tetragonal Ga4 In4 S17 Zn5 (space group I4̄) / r²SCAN+rVV10 / cell volume V: 1318 Å³ / number of atoms in the cell: 60 / volume per atom: 21.97 Å³
orthorhombic Ba1 I6 K4 (space group Cmcm) / r²SCAN+rVV10 / cell volume V: 1920 Å³ / number of formula units Z: 4
wurtzite indium antimonide / r2SCAN / cell volume V (Z = 2): 140.9 Å³
cubic Bi1 Ca1 (space group Fm3̄m) / r2SCAN / cell volume V: 276.3 Å³ / number of atoms in the cell: 8 / volume per atom: 34.54 Å³
GaB3P4 (space group Amm2) / PET-MAD-S 1.6 (machine-learned potential) / cell volume V: 230.6 Å³ / number of atoms in the cell: 16
hexagonal As2 Mn1 Ti6 (space group P6̄2m) / r2SCAN / cell volume V: 142.3 Å³ / number of formula units Z: 1
hexagonal niobium ditelluride (space group P6₃/mmc) / HSE06+D3(BJ) / cell volume V: 285.1 Å³ / number of formula units Z: 4
monoclinic Ga4 Nb1 O8 (space group C2/m) / r2SCAN / cell volume V (Z = 2): 298.7 Å³
orthorhombic ordered W₀.₅Mo₀.₅N (space group Imm2) / r2SCAN / cell volume V: 81.07 Å³ / number of atoms in the cell: 8
Lu5CSe4 (space group I4/m) / BLYP / cell volume V (20 atoms): 447.9 Å³
KHgAs (space group P63/mmc) / HSEsol / cell volume V: 175.6 Å³ / number of atoms in the cell: 6 / volume per atom: 29.26 Å³
SbAsSSe2 (space group C2/m) / rev-vdW-DF2 / cell volume V (20 atoms): 498.8 Å³